{"compound": "Ca2HfZrN4", "space_group": "R-3m", "method": "r2SCAN meta-GGA", "static dielectric constant": 71.0}